Computed values

formula; space group; case; functional; result; expt.
rock-salt PbSe; -; -; r²SCAN; average electron effective mass 0.15 m_0; electron mass = 0.3 m_e (average weighted mass)
tetragonal HgMgS2; P-4m2; -3% uniaxial strain along [001]; PBEsol; "vt (polycrystal) 1.788 km/s; ΘD (elastic) 208.9 K"; -
tetragonal TaTiThBiO8; I-4; -; HSE06; magnetic moment 0.00 Bohr magnetons per atom; -
tetragonal SnMgNa2S4; I-42m; -; r²SCAN; "ρ 2.54 g/cm^3; energy above the convex hull of competing phases 66 meV atom⁻¹; energy of cohesion 3.50 eV/atom"; -